Within DFT (r2SCAN), MgOsSi (Fdd2, No. 43) is found to have a total magnetic moment per formula unit of 0.00 μB.

TbNiSi₂ (Cmcm, No. 63) was studied in DFT (r2SCAN) (remark: 4f moments left out), where its total magnetic moment per formula unit equals 0.00 μB.

Within DFT (PBE), costibite CoSbS (Pmn21) is found to have a total magnetic moment per formula unit of 0.00 μB.

HfTe₅ (Cmcm, No. 63) was studied in rev-vdW-DF2, where its total magnetic moment per formula unit equals 0.00 μB.

Within revPBE0, ScVAsPO₈ (Cm, No. 8) (remark: another spin order may be lower) is found to have a total magnetic moment per formula unit of 2.00 μB.

V4Ir7Ge6 (Im-3m) was studied in DFT (PBE) (remark: another spin order may be lower), where its total magnetic moment per formula unit equals 7.72 μB.

Within hybrid DFT (HSE06), CsPrPdO₃ (C2/m, No. 12) (remark: 4f moments left out) is found to have a total magnetic moment per formula unit of 0.00 μB.

Within revPBE, Co₂PtPd (Pmmm, No. 47) (remark: another spin order may be lower) is found to have a total magnetic moment per formula unit of 4.51 μB.

Within hybrid DFT (HSE06), Zn2SeS (Cmmm) is found to have a total magnetic moment per formula unit of 0.00 μB.

NaLiAl₂Se₄ (I-4, No. 82) was studied in HSEsol, where its total magnetic moment per formula unit equals 0.00 μB.

CaHf₂Zn₉ (R-3m, No. 166) was studied in DFT (r2SCAN), where its total magnetic moment per formula unit equals 1.47 μB.

VSeTe (P-6m2) was studied in DFT (PBE) (remark: another spin order may be lower), where its total magnetic moment per formula unit equals 0.85 μB.